Computed values

r2SCAN gives Ca2Rh2Zn [C2/c, No. 15] a plasma frequency ωp of 2.77 eV, a Fermi-surface rms average of vF of 3.55 ×10⁵ m/s, a product of electrical resistivity ρ and carrier mean free path λ of 24.8 ×10⁻¹⁶ Ω m², a ħω_p,min of 2.41 eV, a largest principal plasma frequency of 3.22 eV and a resistivity × MFP along the best axis of 20.5 ×10⁻¹⁶ Ω m².
r2SCAN predicts that N8Sr4Th3U [R-3m, No. 166] has a plasma frequency ωp of 2.10 eV, a Fermi-surface rms average of vF of 2.97 ×10⁵ m/s, a product of electrical resistivity ρ and carrier mean free path λ of 38.0 ×10⁻¹⁶ Ω m², a ħω_p,min of 1.89 eV, a largest principal plasma frequency of 2.46 eV and a resistivity × MFP along the best axis of 30.0 ×10⁻¹⁶ Ω m².
r2SCAN+rVV10 predicts that B2Br15Y10 [P-1, No. 2] has a plasma frequency ωp of 1.09 eV, a Fermi-surface rms average of vF of 1.97 ×10⁵ m/s, a product of electrical resistivity ρ and carrier mean free path λ of 85.5 ×10⁻¹⁶ Ω m², a ħω_p,min of 0.65 eV, a largest principal plasma frequency of 1.46 eV and a resistivity × MFP along the best axis of 51.0 ×10⁻¹⁶ Ω m².
r2SCAN predicts that CaCu4Sn2 [I4/mcm, No. 140] has a plasma frequency ωp of 4.91 eV, a Fermi-surface rms average of vF of 8.01 ×10⁵ m/s, a product of electrical resistivity ρ and carrier mean free path λ of 17.3 ×10⁻¹⁶ Ω m², a ħω_p,min of 4.77 eV, a largest principal plasma frequency of 5.17 eV and a resistivity × MFP along the best axis of 16.0 ×10⁻¹⁶ Ω m².
r2SCAN gives NiSn2 [Fm-3m] a plasma frequency ωp of 6.40 eV, a Fermi-surface rms average of vF of 9.25 ×10⁵ m/s and a product of electrical resistivity ρ and carrier mean free path λ of 11.7 ×10⁻¹⁶ Ω m².
r2SCAN gives Co6Ge6Zr [P6/mmm, No. 191] a plasma frequency ωp of 3.48 eV, a Fermi-surface rms average of vF of 3.31 ×10⁵ m/s, a product of electrical resistivity ρ and carrier mean free path λ of 15.4 ×10⁻¹⁶ Ω m², a ħω_p,min of 2.24 eV, a largest principal plasma frequency of 5.13 eV and a resistivity × MFP along the best axis of 7.61 ×10⁻¹⁶ Ω m².
r2SCAN predicts that ScTi2S4 [C2/m] has a plasma frequency ωp of 2.03 eV, a Fermi-surface rms average of vF of 2.58 ×10⁵ m/s, a product of electrical resistivity ρ and carrier mean free path λ of 32.9 ×10⁻¹⁶ Ω m², a ħω_p,min of 1.38 eV, a largest principal plasma frequency of 2.40 eV and a resistivity × MFP along the best axis of 24.6 ×10⁻¹⁶ Ω m².
r2SCAN predicts that Ba2Ga12Pt7 [P-6, No. 174] has a plasma frequency ωp of 3.56 eV, a Fermi-surface rms average of vF of 5.29 ×10⁵ m/s, a product of electrical resistivity ρ and carrier mean free path λ of 22.0 ×10⁻¹⁶ Ω m², a ħω_p,min of 2.17 eV, a largest principal plasma frequency of 5.35 eV and a resistivity × MFP along the best axis of 10.7 ×10⁻¹⁶ Ω m².
r2SCAN predicts that CuTe2Ti [P2_1/m, No. 11] has a plasma frequency ωp of 1.07 eV, a Fermi-surface rms average of vF of 2.40 ×10⁵ m/s, a product of electrical resistivity ρ and carrier mean free path λ of 115 ×10⁻¹⁶ Ω m², a ħω_p,min of 0.78 eV, a largest principal plasma frequency of 1.40 eV and a resistivity × MFP along the best axis of 75.9 ×10⁻¹⁶ Ω m².
r2SCAN predicts that SrCaPd2Zn2 [P-3m1] has a plasma frequency ωp of 5.13 eV, a Fermi-surface rms average of vF of 7.82 ×10⁵ m/s, a product of electrical resistivity ρ and carrier mean free path λ of 15.4 ×10⁻¹⁶ Ω m², a ħω_p,min of 3.22 eV, a largest principal plasma frequency of 5.86 eV and a resistivity × MFP along the best axis of 12.5 ×10⁻¹⁶ Ω m².
r2SCAN gives Eu [Cmme] a plasma frequency ωp of 1.59 eV, a Fermi-surface rms average of vF of 2.70 ×10⁵ m/s, a product of electrical resistivity ρ and carrier mean free path λ of 55.6 ×10⁻¹⁶ Ω m², a ħω_p,min of 0.94 eV, a largest principal plasma frequency of 1.90 eV and a resistivity × MFP along the best axis of 39.4 ×10⁻¹⁶ Ω m².
r2SCAN gives WRu5Ga4 [P4/mmm] a plasma frequency ωp of 5.48 eV, a Fermi-surface rms average of vF of 4.50 ×10⁵ m/s, a product of electrical resistivity ρ and carrier mean free path λ of 9.05 ×10⁻¹⁶ Ω m², a ħω_p,min of 3.12 eV, a largest principal plasma frequency of 6.34 eV and a resistivity × MFP along the best axis of 6.78 ×10⁻¹⁶ Ω m².
r2SCAN gives Al3BaMg6 [P2_1/c, No. 14] a plasma frequency ωp of 3.21 eV, a Fermi-surface rms average of vF of 4.59 ×10⁵ m/s, a product of electrical resistivity ρ and carrier mean free path λ of 23.8 ×10⁻¹⁶ Ω m², a ħω_p,min of 2.98 eV, a largest principal plasma frequency of 3.47 eV and a resistivity × MFP along the best axis of 21.4 ×10⁻¹⁶ Ω m².
r2SCAN gives Al7Cu2Mg3 [R-3m, No. 166] a plasma frequency ωp of 6.12 eV, a Fermi-surface rms average of vF of 9.36 ×10⁵ m/s, a product of electrical resistivity ρ and carrier mean free path λ of 13.0 ×10⁻¹⁶ Ω m², a ħω_p,min of 3.88 eV, a largest principal plasma frequency of 6.97 eV and a resistivity × MFP along the best axis of 10.3 ×10⁻¹⁶ Ω m².
r2SCAN predicts that AlAu3Y4 [Pmm2, No. 25] has a plasma frequency ωp of 2.93 eV, a Fermi-surface rms average of vF of 3.36 ×10⁵ m/s, a product of electrical resistivity ρ and carrier mean free path λ of 21.1 ×10⁻¹⁶ Ω m², a ħω_p,min of 1.67 eV, a largest principal plasma frequency of 4.08 eV and a resistivity × MFP along the best axis of 11.4 ×10⁻¹⁶ Ω m².
r2SCAN gives Ba2O6SbSr [Fm-3m, No. 225] a plasma frequency ωp of 1.44 eV, a Fermi-surface rms average of vF of 1.50 ×10⁵ m/s, a product of electrical resistivity ρ and carrier mean free path λ of 38.0 ×10⁻¹⁶ Ω m² and a transport spin polarisation of -100 %.